When ScHf4Zr3 [Pmm2] is calculated with r2SCAN (remark: metallic, and in good metals electrons carry most of the heat), the ratio of bulk to shear moduli (K/G) is 1.82, the longitudinal wave velocity is 4.24 km s⁻¹, the transverse sound velocity is 2.39 km s⁻¹, the mean acoustic wave velocity is 2.66 km s⁻¹, the θ_Debye is 280 K and the lower limit of lattice thermal conductivity is 0.63 W m⁻¹ K⁻¹.

When calcium cobalt nitride (Ca5Co2N6) [#15] is calculated with r2SCAN, the ratio of bulk to shear moduli (K/G) is 1.96, the longitudinal wave velocity is 6.74 km s⁻¹, the transverse sound velocity is 3.72 km s⁻¹, the mean acoustic wave velocity is 4.14 km s⁻¹, the θ_Debye is 507 K and the lower limit of lattice thermal conductivity is 1.3 W m⁻¹ K⁻¹.

When Eu5Pt2 intermetallic [#15] is calculated with r2SCAN (remark: metallic, and in good metals electrons carry most of the heat), the ratio of bulk to shear moduli (K/G) is 2.31, the longitudinal wave velocity is 2.52 km s⁻¹, the transverse sound velocity is 1.32 km s⁻¹, the mean acoustic wave velocity is 1.48 km s⁻¹, the θ_Debye is 140 K and the lower limit of lattice thermal conductivity is 0.29 W m⁻¹ K⁻¹.

We ran r²SCAN+rVV10 on barium mercury sulfide (Ba2HgS5) [#62] and found that its ratio of bulk to shear moduli (K/G) is 2.00, its longitudinal wave velocity is 3.58 km s⁻¹, its transverse sound velocity is 1.96 km s⁻¹, its mean acoustic wave velocity is 2.18 km s⁻¹, its θ_Debye is 216 K and its lower limit of lattice thermal conductivity is 0.46 W m⁻¹ K⁻¹.

We ran r²SCAN+U on Fe3Cr2Si3O12 [#9] and found that its ratio of bulk to shear moduli (K/G) is 2.18, its longitudinal wave velocity is 7.74 km s⁻¹, its transverse sound velocity is 4.13 km s⁻¹, its mean acoustic wave velocity is 4.61 km s⁻¹, its θ_Debye is 637 K and its lower limit of lattice thermal conductivity is 1.9 W m⁻¹ K⁻¹.

When Ca2GeO4 [Pnma] is calculated with r2SCAN, the ratio of bulk to shear moduli (K/G) is 1.94, the longitudinal wave velocity is 6.64 km s⁻¹, the transverse sound velocity is 3.67 km s⁻¹, the mean acoustic wave velocity is 4.09 km s⁻¹, the θ_Debye is 500 K and the lower limit of lattice thermal conductivity is 1.3 W m⁻¹ K⁻¹.

When La2Pt3AgAl4 intermetallic [#115] is calculated with r2SCAN (remark: metallic, and in good metals electrons carry most of the heat), the ratio of bulk to shear moduli (K/G) is 4.63, the longitudinal wave velocity is 4.06 km s⁻¹, the transverse sound velocity is 1.66 km s⁻¹, the mean acoustic wave velocity is 1.88 km s⁻¹, the θ_Debye is 207 K and the lower limit of lattice thermal conductivity is 0.56 W m⁻¹ K⁻¹.

When MgNi4Sn intermetallic [#216] is calculated with r2SCAN (remark: metallic, and in good metals electrons carry most of the heat), the ratio of bulk to shear moduli (K/G) is 3.06, the longitudinal wave velocity is 5.25 km s⁻¹, the transverse sound velocity is 2.51 km s⁻¹, the mean acoustic wave velocity is 2.82 km s⁻¹, the θ_Debye is 356 K and the lower limit of lattice thermal conductivity is 1.0 W m⁻¹ K⁻¹.

We ran r2SCAN on BaPt intermetallic [#63] (remark: metallic, and in good metals electrons carry most of the heat) and found that its ratio of bulk to shear moduli (K/G) is 2.60, its longitudinal wave velocity is 2.75 km s⁻¹, its transverse sound velocity is 1.39 km s⁻¹, its mean acoustic wave velocity is 1.55 km s⁻¹, its θ_Debye is 150 K and its lower limit of lattice thermal conductivity is 0.32 W m⁻¹ K⁻¹.

When SrMg8Zn4 [I4/mmm] is calculated with r2SCAN (remark: metallic, and in good metals electrons carry most of the heat), the ratio of bulk to shear moduli (K/G) is 1.45, the longitudinal wave velocity is 5.14 km s⁻¹, the transverse sound velocity is 3.08 km s⁻¹, the mean acoustic wave velocity is 3.41 km s⁻¹, the θ_Debye is 369 K and the lower limit of lattice thermal conductivity is 0.83 W m⁻¹ K⁻¹.

When chromium vanadium oxide (Cr2V4O13) [#14] is calculated with r²SCAN+U, the ratio of bulk to shear moduli (K/G) is 1.45, the longitudinal wave velocity is 5.44 km s⁻¹, the transverse sound velocity is 3.26 km s⁻¹, the mean acoustic wave velocity is 3.61 km s⁻¹, the θ_Debye is 441 K and the lower limit of lattice thermal conductivity is 1.1 W m⁻¹ K⁻¹.

When rock-salt EuS [#225] is calculated with r²SCAN+rVV10, the ratio of bulk to shear moduli (K/G) is 1.34, the longitudinal wave velocity is 4.31 km s⁻¹, the transverse sound velocity is 2.63 km s⁻¹, the mean acoustic wave velocity is 2.91 km s⁻¹, the θ_Debye is 297 K and the lower limit of lattice thermal conductivity is 0.63 W m⁻¹ K⁻¹. In experiments on it, the Debye temperature is 262 K (cubic).

When CoRh2Ir8 intermetallic [#12] is calculated with r2SCAN (remark: metallic, and in good metals electrons carry most of the heat), the ratio of bulk to shear moduli (K/G) is 1.66, the longitudinal wave velocity is 5.59 km s⁻¹, the transverse sound velocity is 3.23 km s⁻¹, the mean acoustic wave velocity is 3.59 km s⁻¹, the θ_Debye is 445 K and the lower limit of lattice thermal conductivity is 1.2 W m⁻¹ K⁻¹.

We ran r2SCAN on lanthanum molybdenum oxide (La2MoO6) [#15] and found that its ratio of bulk to shear moduli (K/G) is 2.05, its longitudinal wave velocity is 5.22 km s⁻¹, its transverse sound velocity is 2.84 km s⁻¹, its mean acoustic wave velocity is 3.16 km s⁻¹, its θ_Debye is 384 K and its lower limit of lattice thermal conductivity is 1.0 W m⁻¹ K⁻¹.

We ran r2SCAN on barium palladium boride (BaPd4B) [#191] (remark: metallic, and in good metals electrons carry most of the heat) and found that its ratio of bulk to shear moduli (K/G) is 2.52, its longitudinal wave velocity is 4.39 km s⁻¹, its transverse sound velocity is 2.24 km s⁻¹, its mean acoustic wave velocity is 2.51 km s⁻¹, its θ_Debye is 288 K and its lower limit of lattice thermal conductivity is 0.74 W m⁻¹ K⁻¹.

When Ag4I3Br [#121] is calculated with r²SCAN+rVV10, the ratio of bulk to shear moduli (K/G) is 10.1, the longitudinal wave velocity is 2.59 km s⁻¹, the transverse sound velocity is 0.77 km s⁻¹, the mean acoustic wave velocity is 0.87 km s⁻¹, the θ_Debye is 81 K and the lower limit of lattice thermal conductivity is 0.22 W m⁻¹ K⁻¹.

When Sr3Rh4Pb13 intermetallic [#223] is calculated with r2SCAN (remark: metallic, and in good metals electrons carry most of the heat), the ratio of bulk to shear moduli (K/G) is 2.43, the longitudinal wave velocity is 3.01 km s⁻¹, the transverse sound velocity is 1.55 km s⁻¹, the mean acoustic wave velocity is 1.74 km s⁻¹, the θ_Debye is 174 K and the lower limit of lattice thermal conductivity is 0.38 W m⁻¹ K⁻¹.

When iron tin antimonide (Fe4SnSb12) [#204] is calculated with r2SCAN (remark: metallic, and in good metals electrons carry most of the heat), the ratio of bulk to shear moduli (K/G) is 1.48, the longitudinal wave velocity is 4.23 km s⁻¹, the transverse sound velocity is 2.52 km s⁻¹, the mean acoustic wave velocity is 2.79 km s⁻¹, the θ_Debye is 291 K and the lower limit of lattice thermal conductivity is 0.63 W m⁻¹ K⁻¹.

When Y2Ni2Au intermetallic [#127] is calculated with r2SCAN (remark: metallic, and in good metals electrons carry most of the heat), the ratio of bulk to shear moduli (K/G) is 2.81, the longitudinal wave velocity is 4.08 km s⁻¹, the transverse sound velocity is 2.00 km s⁻¹, the mean acoustic wave velocity is 2.25 km s⁻¹, the θ_Debye is 252 K and the lower limit of lattice thermal conductivity is 0.64 W m⁻¹ K⁻¹.

We ran r²SCAN+U on Ca3YMn4O12 [Pm] (remark: metallic, and in good metals electrons carry most of the heat) and found that its ratio of bulk to shear moduli (K/G) is 2.01, its longitudinal wave velocity is 7.98 km s⁻¹, its transverse sound velocity is 4.37 km s⁻¹, its mean acoustic wave velocity is 4.87 km s⁻¹, its θ_Debye is 660 K and its lower limit of lattice thermal conductivity is 1.9 W m⁻¹ K⁻¹.

When Y5GeBi4 [#87] is calculated with r²SCAN+rVV10 (remark: metallic, and in good metals electrons carry most of the heat), the ratio of bulk to shear moduli (K/G) is 1.95, the longitudinal wave velocity is 3.73 km s⁻¹, the transverse sound velocity is 2.06 km s⁻¹, the mean acoustic wave velocity is 2.29 km s⁻¹, the θ_Debye is 220 K and the lower limit of lattice thermal conductivity is 0.45 W m⁻¹ K⁻¹.

When Ba3Bi2Te2S4 [#166] is calculated with r²SCAN+rVV10, the ratio of bulk to shear moduli (K/G) is 1.78, the longitudinal wave velocity is 3.36 km s⁻¹, the transverse sound velocity is 1.90 km s⁻¹, the mean acoustic wave velocity is 2.12 km s⁻¹, the θ_Debye is 198 K and the lower limit of lattice thermal conductivity is 0.39 W m⁻¹ K⁻¹.

We ran r2SCAN on BaPtZnGa intermetallic [#160] (remark: metallic, and in good metals electrons carry most of the heat) and found that its ratio of bulk to shear moduli (K/G) is 2.84, its longitudinal wave velocity is 3.43 km s⁻¹, its transverse sound velocity is 1.68 km s⁻¹, its mean acoustic wave velocity is 1.89 km s⁻¹, its θ_Debye is 193 K and its lower limit of lattice thermal conductivity is 0.45 W m⁻¹ K⁻¹.

When manganese hafnium sulfide (Mn2HfS4) [#91] is calculated with r2SCAN, the ratio of bulk to shear moduli (K/G) is 2.60, the longitudinal wave velocity is 4.77 km s⁻¹, the transverse sound velocity is 2.41 km s⁻¹, the mean acoustic wave velocity is 2.70 km s⁻¹, the θ_Debye is 292 K and the lower limit of lattice thermal conductivity is 0.71 W m⁻¹ K⁻¹.